1. Ca2Ag5Ga2 intermetallic [P4/mmm, no. 123]: r2SCAN meta-GGA elastic modulus c11 70.8 GPa, elastic modulus c12 58.2 GPa, elastic modulus c13 61.5 GPa, elastic modulus c33 73.1 GPa, elastic modulus c44 19.5 GPa, elastic modulus c66 15.3 GPa
2. TiW2CN2 [Amm2]: DFT (PBEsol) Debye temperature (elastic) 683.4 K
3. In4Se3S2 [C2/m]: r2SCAN+rVV10 bulk elastic modulus 51 GPa
4. silicon ditelluride (SiTe2) [P21/c, no. 14]: HSE06 hybrid DFT theoretical energy band gap of an isolated layer 2.16 eV
5. cesium rubidium calcium chloride Cs2RbCa2Cl7 [I4/mmm, no. 139]: r2SCAN+rVV10 ⟨q_Bader⟩(Cs) 0.87 e, ⟨q_Bader⟩(Rb) 0.90 e, ⟨q_Bader⟩(Ca) 1.58 e, ⟨q_Bader⟩(Cl) -0.83 e
6. BaY2Ga6 intermetallic [P6/mmm, no. 191]: r2SCAN meta-GGA N_5d(E_F) of Ba in states/(eV·Ba atom) 0.66, N_4d(E_F) of Y in states/(eV·Y atom) 0.89, N_4s(E_F) of Ga in states/(eV·Ga atom) 0.015, N_4p(E_F) of Ga in states/(eV·Ga atom) 0.26
7. Tl2Pb2S3 [C2/m], -2% biaxial strain in the (001) plane: vdW-DF-cx energy relative to the unstrained structure 4.817 meV atom⁻¹, mean biaxial stress (tension positive) -1.400 GPa
8. antifluorite K2S(110)/cubic PbS(110) interface: r2SCAN+rVV10 work of separation 0.557 J/m^2, minimum atom–atom distance between film and substrate 2.82 Å, interface dipole Δ -1.57 eV
9. beta-beryllium hydroxide: r2SCAN meta-GGA B/G 1.36, speed of sound (longitudinal) 7.56 km/s, v_t 4.61 km/s, mean acoustic wave velocity 5.09 km/s, Debye temperature 782 K, κ_ph,min 2.5 W/(m·K)
10. Rb2CuHCl6 [I4/mmm, no. 139]: r2SCAN+rVV10 electron occupation of the 4p subshell per rubidium atom 6.0, occupied Rb 4p band center relative to the valence band maximum -8.65 eV, electron occupation of the 3d subshell per copper atom 9.3, occupied Cu 3d band center relative to the valence band maximum -2.69 eV, electron occupation of the 1s subshell per hydrogen atom 0.5, occupied H 1s band center relative to the valence band maximum -4.89 eV
11. IGZO (InGaZnO4) [P2/m, no. 10], missing gallium atom complexed with substitutional tungsten on the indium site, ordered mixed crystal: r2SCAN meta-GGA (remark: W_In–v_Ga can rearrange into a lower defect; W_In(+3) may not be converged; v_Ga(-2) can rearrange into a lower defect; v_Ga can rearrange into a lower defect) pairing energy (W(In)••• + V(Ga)′′ ⇌ (W(In)-V(Ga))•, positive = bound) 2.43 eV
12. MgSb2H4F16 [P-1, no. 2]: HSE06 hybrid DFT theoretical band gap with SOC 7.54 eV
13. nickelphosphide (trinickel phosphide), (100) surface plane, top layer Ni, then P: r2SCAN meta-GGA isotropic surface stress f (tensile positive) 2.5 N/m
14. potassium silver uranium telluride K2Ag2UTe4 [C2/m, no. 12]: HSE06 hybrid DFT theoretical energy band gap 1.1 eV
15. Sr3YPt8 intermetallic [Cm, no. 8], neutral missing platinum atom (site 1 of 4), periodic cell with 36 atoms: r2SCAN meta-GGA mean outward relaxation of the nearest neighbours around the defect -0.013 Å, maximum host-atom displacement 0.164 Å
16. Li7NbN4 [P42/nmc]: r2SCAN meta-GGA electron effective mass 0.92 m_0